DFT results

| Compound | Symmetry | Method | Result |
|---|---|---|---|
| TaNb2O6 | P42/mnm, no. 136 | r2SCAN | volume of the unit cell 213.8 Å³; number of formula units Z 2 |
| LiNdS2 | Pm, no. 6 | r2SCAN | unit-cell volume (16 atoms) 365.0 Å³ |
| magnesium tin nitride (MgSnN2) | P-6m2, no. 187 | MACE-MPA-0 (machine-learned potential) | volume of the conventional unit cell (Z = 1) 52.62 Å³; volume per atom 13.15 Å³ |
| Ir2InB2 | Cmmm, no. 65 | r2SCAN | volume of the conventional unit cell (10 atoms) 123.3 Å³; volume per atom 12.33 Å³ |